We ran r2SCAN+rVV10 on Pt3CuAg5 in Imm2, no. 44 and found that its magnetic moment is 0.00 μB per formula unit.
We ran AM05+SOC on CaRuPb2O6 in R-3, no. 148 and found that its magnetic moment is 1.31 μB per formula unit.